Computed values

* Ba₂CuGaS₄ [P2₁/m]: r2SCAN elastic modulus c11 100 GPa, elastic modulus c12 37.9 GPa, elastic modulus c13 41.0 GPa, elastic modulus c22 82.1 GPa, elastic modulus c23 22.8 GPa, elastic modulus c33 119 GPa
* SbAs [P6₃mc], (0001) surface: r2SCAN surface energy γ 0.0 J m-2
* Sr₈PdZn₂ [C2/m]: r2SCAN+rVV10 Bader volume averaged over Sr sites 40.9 Å^3, Bader volume averaged over Pd sites 53.1 Å^3, Bader volume averaged over Zn sites 52.7 Å^3
* tetragonal GdC₂: PBE ΔEf -0.2 eV per atom [experiment: formation enthalpy = -25 kcal/mol (298 K)]
* RbCr(SeO4)2 [P-3]: r2SCAN largest spin magnetic moment in an atom-centered sphere 2.41 μB
* Pd₇ZnSb₂ [I4/mmm]: r2SCAN real part ε1 of the complex permittivity for 633 nm light -7.7, imaginary relative permittivity (2nk) at 633 nm 19
* C4H8Cl2NpO3 [C2/c]: r2SCAN+rVV10 effective mass of electrons 13.00 m_e
* TiCrAl₆ [P4/mmm]: r2SCAN (remark: metallic, and in good metals electrons carry most of the heat) Pugh's ductility index (B/G) 1.18, longitudinal speed of sound 8.07 km/s, shear wave velocity 5.09 km/s, average sound speed v_avg 5.60 km/s, Debye temperature θD 675 K, minimum phonon thermal conductivity 1.7 W m⁻¹ K⁻¹
* MnGeO₄ [Cmmm]: HSE06 theoretical Eg (direct) 2.16 eV
* PdGaO₂ [P6₃/mmc], neutral H at an interstitial site (Hᵢ), supercell of 32 atoms: MS-PBEl average DOS within approximately ±0.4 eV of the Fermi level 0.139 states/eV per atom
* MgYAu2Cd2 [P-3m1]: r2SCAN+rVV10 cell volume per atom 21 A^3/atom
* KLiScCl₅ [C2/c]: HSE06 theoretical Eg (direct) 5.23 eV, theoretical Eg (with SOC) 5.23 eV
* Ta₂FeIr₉ [P4/mmm]: r2SCAN + spin-orbit coupling m_orb(Fe) for M ∥ c 0.088 μB, Ta orbital moment for magnetization along the a axis 0.002 μB, Fe orbital moment for magnetization along the a axis 0.091 μB
* InGa₃P₃Sb [Pmm2]: r2SCAN a-axis length 4.020 Å, cell parameter along the b axis 8.164 Å, unit-cell parameter c 5.706 Å
* ScTi₅N₄ [C2/m]: r2SCAN ρλ along the worst axis 31.3 ×10⁻¹⁶ Ω m²
* YNiSi [P6̄m2]: r2SCAN bare Drude plasma energy 5.20 eV, minimum unscreened ħω_p over polarizations 3.51 eV, lowest-energy plasmon 15.78 eV, plasmonic quality factor −ε1/ε2 at 633 nm 0.71, αs (opaque sample) 38 %, visible light transmission (VLT) through a 10 nm film 48 %
* Pt₂HfGa [Fm3̄m]: r2SCAN cell volume per atom 17 A^3/atom
* LaRhIn [P-62m]: PET-OMat-S (machine-learned potential) cell volume per atom 24 A^3/atom
* PbSnSTe [C2/m]: PBEsol cell volume per atom 28 A^3/atom
* Ta₂C [R3̄m], using the Hf₂C cell parameters: LDA average DOS within approximately ±0.2 eV of the Fermi level 0.641 states/eV per atom, average Fermi velocity 2.988 10⁵ m/s
* W₅Mo₄ [I4/mmm]: r2SCAN total DOS at the Fermi energy calculated with SOC 0.41 per eV per atom
* Cs₂AgNbO₄ [I4̄]: r2SCAN NN Nb–O separation 1.86 Å, NN Ag–O separation 2.33 Å, NN Cs–O separation 2.95 Å
* MgZnTeSe [R3m]: r2SCAN+rVV10 and r2SCAN mean longitudinal optical phonon energy 33 meV
* As₂Te₅ [C2/m]: HSE06 + spin-orbit coupling Seebeck coefficient α at 300 K without doping 25 μV/K, Seebeck coefficient α at 600 K without doping 11 μV/K, Seebeck coefficient α at 900 K without doping -15 μV/K